First-principles data

At the r2SCAN+rVV10 level, Bi (0001)/Bi2S3 (100) (remark: this method failed a lab check: work of separation) shows a work of separation (WoS) of 0.31 J/m2.
At the r2SCAN with HSE06 band edges level, a Li atom occupying a Zn lattice site in Rb2ZnH4 (Pnma) (μi fixed by the host's decomposition phases) shows a formation energy E_f of the defect with charge +1 for a Fermi level at the top of the valence band of -1.05 eV, a formation energy E_f of the defect with charge 0 for a Fermi level at the top of the valence band of 2.15 eV and a formation energy E_f of the defect with charge -1 for a Fermi level at the top of the valence band of 4.37 eV.
At the r2SCAN level, the Ca-Si pair (Ca(Y)–Si(Y)) in bixbyite yttrium oxide (remark: the host may rearrange around Ca_Y–Si_Y(+2)) shows a (2+/1+) CTL above the VBM of 0.01 eV.
According to r2SCAN with HSE06 band edges, a Mg atom occupying a Cu lattice site in Cu2ScInO4 (P-3m1) (defect formation energy minimized over growth conditions) (remark: further charges may be stable) has a formation energy (EF = Eg/2) of 2.00 eV.
According to HSE06, a Zn atom occupying a La site in a-La40O60 (arithmetic mean over sites) (remark: this method failed its lab check; a learned potential made the glass) has a (0/1-) CTL above the VBM of 0.72 eV and a (0/1-) CTL below the CBM of 4.03 eV.
According to r2SCAN+rVV10, Cd4SeS3 (P-43m) has an average volume per atom of 25.8 Å3/atom.
According to r2SCAN, Y4Ni2Zn5 (P2/m) has an yttrium 4d density of states at the Fermi energy per eV per yttrium atom of 1.02, a nickel 3d density of states at the Fermi energy per eV per nickel atom of 0.39 and a zinc 3d density of states at the Fermi energy per eV per zinc atom of 0.010.
According to r2SCAN shifted to the HSE06 gap, Na2PaTaN4 (P2/m) has a refractive index at 589 nm normal to the ab plane of 2.34, a b-axis refractive index at 589 nm of 3.03 and an a-axis refractive index at 589 nm of 3.09.
According to HSE06, a (110)-oriented Cu2Ti3O8 surface (C2/m) (O termination above O and Cu, from the bulk band edges) has a valence band maximum below the vacuum level of 8.36 eV.
According to r2SCAN, Sr3SnBr4F4 (P4mm) has a 2p orbital population per F atom (occupied states) of 5.7 and a mean energy of the filled fluorine 2p states measured from the valence band edge of -4.08 eV.
According to r2SCAN, V8Mn2Co (C2/m) has a vanadium 3d density of states at the Fermi energy per eV per vanadium atom of 0.64, a manganese 3d density of states at the Fermi energy per eV per manganese atom of 0.30 and a cobalt 3d density of states at the Fermi energy per eV per cobalt atom of 0.51.
At the r2SCAN level, FePd4In (C2/m) shows a μ_0M_s of 0.48 T and an electron spin polarisation at εF of -38 %.